Crystal	Symmetry	Theory	Remark	Lattice thermal conductivity κL along c at 300 K [W m⁻¹ K⁻¹]
Hf2 S6 Si1	P-31m, no. 162	rev-vdW-DF2	doubtful: two programs disagree under rev-vdW-DF2	1.550
Cd5 Hg1 Se6	P3m1, no. 156	r²SCAN	doubtful	1.502
As1 O3 Y1	R3m, no. 160	GGA-PBEsol	doubtful	5.163